Co1 Li4 O6 Te1 (space group C2, no. 5) by PBE+U => unit-cell volume 230.9 Å³, number of atoms in the cell 24
Ge1 Os2 Ti1 (space group Fm3̄m, no. 225) by HISS => unit-cell volume (16 atoms) 220.1 Å³, volume per atom 13.76 Å³
C2 Sc1 W1 (space group I4₁/amd, no. 141) by DFT (r2SCAN) => unit-cell volume (Z = 4) 175.4 Å³
TaCoGe2 (space group P4/nmm) by DFT-PBEsol => unit-cell volume 114.8 Å³, number of atoms in the cell 8
Hf2 O1 Zr1 (space group Cc, no. 9) by r2SCAN+D3(BJ) => unit-cell volume 275.5 Å³, number of formula units Z 4, volume per atom 17.22 Å³
Cd4 S3 Se1 (space group P4̄3m, no. 215) by MACE-MPA-0 (machine-learned potential) => unit-cell volume 217.8 Å³, number of formula units Z 1
L12-ordered CoPt₃ by r2SCANh => unit-cell volume (4 atoms) 58.12 Å³
Cu1 Mg1 Ru1 Ta1 (space group F4̄3m, no. 216) by DFT (r2SCAN) => unit-cell volume 239.9 Å³, number of atoms in the cell 16, volume per atom 15.00 Å³
La1 Na1 Se2 (space group R3̄m, no. 166) by r2SCAN+D3(BJ) => unit-cell volume (hexagonal axes, Z = 3) 334.6 Å³
Cl1 H2 La1 S2 (space group P2₁/m, no. 11) by r2SCAN+rVV10 => unit-cell volume 230.8 Å³, number of atoms in the cell 12, volume per atom 19.23 Å³
BaCaSe2 (space group P4/mmm) by PET-OMAD-S (machine-learned potential) => unit-cell volume 124.0 Å³, number of formula units Z 1
As1 B1 Ga3 N3 (space group P3m1, no. 156) by r2SCAN-L => unit-cell volume 104.1 Å³, number of formula units Z 1, volume per atom 13.01 Å³